First-principles data

| compound | symmetry | functional | remark | total magnetic moment [μB per formula unit] |
|---|---|---|---|---|
| Rb2MgMoO2(PO4)2 | P1 | r2SCAN meta-GGA | - | 0.00 |
| CsHgF6 | C2/m | r2SCAN meta-GGA | - | 0.00 |
| NiMnSe2 | R3m | r2SCAN meta-GGA | - | 3.0 |
| RbV(SO4)2 | P-3 | r²SCAN+U | - | 2.00 |
| Ni5PdAgBi | Amm2 | DFT (PBEsol) | another spin order may be lower | 1.12 |
| Hf2Re3Ir | P63/mmc | DFT (PBEsol) | - | 0.00 |
| SrRh4Sb2 | P4_2/mnm | r²SCAN+rVV10 | - | 0.00 |
| Gd2Mn2O7 | Cmc2_1 | r²SCAN+U | the magnetic order is undecided | 20.00 |
| LuCo3B2 | P6/mmm | BEEF-vdW | - | 0.00 |
| Fe2AlB2 | Cmmm | DFT (PBEsol) | - | 2.45 |
| KSbCl4 | Cmc21 | r²SCAN+rVV10 | - | 0.00 |
| PtCo3SiS2 | R-3m | DFT (PBE) | another spin order may be lower | 2.49 |
| ZrIrCoAl | F-43m | DFT-LDA | other calculations of this phase find no net moment | 0.80 |
| Na2LiBe3As3 | P3m1 | r²SCAN+rVV10 | - | 0.00 |
| Y4ZnGa3 | Imm2 | revTPSS | - | 0.00 |
| FeBi2O4 | P4/ncc | r2SCAN meta-GGA | - | 0.00 |